Simulation summary

Sr₂ScAlO₅ in Cmc2₁; r²SCAN; E above hull: 78 meV per atom; E_coh per atom: 6.15 eV/atom; volumetric mass density: 4.48 g/cm3
KCoFe2Br8 in P1; r²SCAN+U+rVV10; E above hull: 79 meV per atom; volumetric mass density: 3.89 g/cm3
Ba6Nb2O11 in P1; r²SCAN; E above hull: 0.0 meV per atom; E_coh per atom: 6.05 eV/atom; volumetric mass density: 5.86 g/cm3 [experiment: Ba6Nb2O11 (phase not stated): density 5.98 g/cm³ (given as specific gravity)]
CsV(C2O4)2·6H2O in C2/m; r²SCAN+U+rVV10; E above hull: 26 meV per atom; volumetric mass density: 2.36 g/cm3
Rb₂Pd₃ZrS₆ in Fmmm; r²SCAN; E above hull: 0.0 meV per atom; E_coh per atom: 4.28 eV/atom; volumetric mass density: 4.35 g/cm3
gamma-(NH₄)₂SiF₆; r²SCAN+rVV10; E above hull: 0.0 meV per atom; E_coh per atom: 4.03 eV/atom; volumetric mass density: 2.28 g/cm3 [experiment: (NH4)2SiF6 (cryptohalite, Fm-3m): density 2 g/cm³ (observed)]
Zn2PdCl8 in C2/m; r²SCAN+rVV10; E above hull: 66 meV per atom; E_coh per atom: 2.66 eV/atom; volumetric mass density: 3.28 g/cm3
Ba₄Co₃NbO₁₂ in P1; r²SCAN+U; E above hull: 0.0 meV per atom; volumetric mass density: 6.51 g/cm3
KNaPu₂Br₈ in P2/m; r²SCAN+U; E above hull: 38 meV per atom; volumetric mass density: 4.49 g/cm3
Y₂BeO₄ in Pnma; r²SCAN; E above hull: 29 meV per atom; E_coh per atom: 6.93 eV/atom; volumetric mass density: 4.58 g/cm3
Rb₃Ac₂ScS₆ in C2/m; r²SCAN+rVV10; E above hull: 42 meV per atom; E_coh per atom: 4.83 eV/atom; volumetric mass density: 4.42 g/cm3; ΔEf with SOC: -2.088 eV/atom
Cu(HSeO₃)₂·2H₂O in P2₁/c; r²SCAN+rVV10; E above hull: 0.0 meV per atom; E_coh per atom: 3.68 eV/atom; volumetric mass density: 3.46 g/cm3
CaCrO4 in I41/amd; r²SCAN; E above hull: 0.0 meV per atom; E_coh per atom: 5.35 eV/atom; volumetric mass density: 3.17 g/cm3 [experiment: density 3.142 g/cm³ (chromatite, from unit cell)]
Na₃WF₈ in C2/c; r²SCAN+U; E above hull: 0.0 meV per atom; volumetric mass density: 4.62 g/cm3
ErTmW₂N₆ in C2/c; r²SCAN (remark: 4f levels left out); E above hull: 0.0 meV per atom; volumetric mass density: 8.84 g/cm3; ΔEf with SOC: -1.221 eV/atom
LiAuI4 in P21/c; r²SCAN+rVV10; E above hull: 0.0 meV per atom; E_coh per atom: 2.38 eV/atom; volumetric mass density: 5.93 g/cm3; ΔEf with SOC: -0.494 eV/atom